Simulation summary

[DFT-r2SCAN] Cd2SiO4 (Fddd): unit cell volume (Z = 8) = 700.6 Å³
[DFT-r2SCAN] MoTaO4 (No. 109): unit cell volume = 284.6 Å³, number of atoms in the cell = 24
[SOGGA] Ga3Sb3Te4Se2 (No. 2): unit cell volume = 313.4 Å³, number of atoms in the cell = 12, volume per atom = 26.12 Å³
[DFT-r2SCAN] Ca3IrC3N3 (No. 176): unit cell volume (20 atoms) = 321.8 Å³
[DFT-r2SCAN] ZnRuTi4 (No. 123): unit cell volume = 94.07 Å³, number of formula units Z = 1, volume per atom = 15.68 Å³
[r2SCAN+rVV10] Bi4LaPbOSe8 (No. 8): unit cell volume = 830.1 Å³, number of atoms in the cell = 30
[DFT-PBEsol] SnCuO2 (P4/nmm): unit cell volume = 126.3 Å³, number of formula units Z = 2
[MACE-MPA-0 (machine-learned potential)] SnGeO4 (No. 14): unit cell volume = 122.2 Å³, number of formula units Z = 2